DFT results

r2SCAN gives Ca2ThSi8O20 (space group I422) a distance between the nearest silicon and oxygen atoms of 1.59 angstrom, a distance between the nearest calcium and oxygen atoms of 2.33 angstrom and a distance between the nearest thorium and oxygen atoms of 2.41 angstrom. r2SCAN+rVV10 with HSE06 band edges predicts that Cl on S's site in MgPSeS2 (space group C2/m) has a spectral width of the emission at T = 300 K (h⁺ capture, initial q = -1) of 0.42 eV.